According to r2SCAN with hybrid band edges, a-Hf0.7Nd0.3O1.85 on top of 4H-SiC (remark: a learned potential made the glass; 4f levels left out) has a hole barrier of 2.21 eV.

At the r2SCAN with hybrid band edges level, a-Hf0.7Sc0.3O1.35N0.34 on top of GaN (remark: a learned potential made the glass) shows a hole barrier of 0.195 eV.

According to r2SCAN+rVV10 with HSE06 band edges, BiOI monolayer supported on CuZn(110) (remark: this method failed a lab check: a barrier's change between two contacts, against spectra) has a hole barrier of 2.367 eV.

At the r2SCAN with HSE06 band edges level, the Sc/a-SiO2 interface (remark: a learned potential made the glass; doubtful) shows a hole barrier of 5.935 eV.

At the r2SCAN+rVV10 with HSE06 band edges level, fcc Au(100) on a monoclinic BiSe2(100) substrate (remark: this method failed a lab check: a barrier's change between two metals on one substrate) shows a hole barrier of 0.620 eV.

At the r2SCAN with hybrid band edges level, a-Y0.6Si0.4O1.7 on top of 4H-SiC (remark: a learned potential made the glass) shows a hole barrier of 2.441 eV.

At the r2SCAN with HSE06 band edges level, the crystalline MoWC2/a-ZrO2 interface, interfacial oxygen 7 nm⁻² (remark: a learned potential made the glass; doubtful) shows a hole barrier of 3.697 eV.

According to r2SCAN with HSE06 band edges, the Mg3Ru/a-HfO2 interface (remark: a learned potential made the glass; doubtful) has a hole barrier of 4.65 eV.

According to r2SCAN with HSE06 band edges, the AlGa/a-SiO2 interface (remark: a learned potential made the glass; doubtful) has a hole barrier of 5.18 eV.

At the r2SCAN with hybrid band edges level, amorphous Lu0.7Sn0.3O1.65 on GaN (remark: a learned potential made the glass) shows a hole barrier of 1.14 eV.

At the r2SCAN with HSE06 band edges level, the crystalline CuNi/a-HfO2 interface, interfacial oxygen 7 nm⁻² (remark: a learned potential made the glass; doubtful) shows a hole barrier of 1.856 eV.

At the r2SCAN with HSE06 band edges level, Fe3Ta on amorphous ZrO2 (remark: a learned potential made the glass; doubtful) shows a hole barrier of 3.891 eV.

At the r2SCAN with HSE06 band edges level, the largely disordered Zr3Cu/a-ZrO2 interface, interfacial oxygen 2 nm⁻² (remark: a learned potential made the glass; doubtful) shows a hole barrier of 4.257 eV.

According to r2SCAN with hybrid band edges, a-Al2Ti2O7 on top of GaN (remark: a learned potential made the glass) has a hole barrier of 1.24 eV.

According to r2SCAN with HSE06 band edges, crystalline Hf3Nb on amorphous Al2O3 with 7 O/nm² between them (remark: a learned potential made the glass; doubtful) has a hole barrier of 4.805 eV.

According to r2SCAN+rVV10 with HSE06 band edges, monolayer BiOCl on Pd(100) (remark: this method failed a lab check: a barrier's change between two contacts, against spectra) has a hole barrier of 3.499 eV.

At the r2SCAN with HSE06 band edges level, the NbTc/a-HfO2 interface (remark: a learned potential made the glass; doubtful) shows a hole barrier of 4.063 eV.

According to r2SCAN with HSE06 band edges, Co3Cd on amorphous HfO2 (remark: a learned potential made the glass; doubtful) has a hole barrier of 4.034 eV.

According to r2SCAN with hybrid band edges, a-Si0.8La0.2O1.38N0.35 on top of GaN (remark: a learned potential made the glass) has a hole barrier of 0.364 eV.

At the r2SCAN with HSE06 band edges level, the PtRu/a-HfO2 interface (remark: a learned potential made the glass; doubtful) shows a hole barrier of 3.102 eV.

At the r2SCAN with HSE06 band edges level, crystalline HfN on amorphous HfSiO4 with 2 O/nm² between them (remark: a learned potential made the glass; doubtful) shows a hole barrier of 4.481 eV.

At the r2SCAN with HSE06 band edges level, the Os3Ir/a-ZrO2 interface (remark: a learned potential made the glass; doubtful) shows a hole barrier of 3.40 eV.

At the r2SCAN with HSE06 band edges level, Au3Rh on amorphous ZrO2 (remark: a learned potential made the glass; doubtful) shows a hole barrier of 3.024 eV.

At the r2SCAN with HSE06 band edges level, the crystalline Mo3Hf/a-HfO2 interface, interfacial oxygen 2 nm⁻² (remark: a learned potential made the glass; doubtful) shows a hole barrier of 4.019 eV.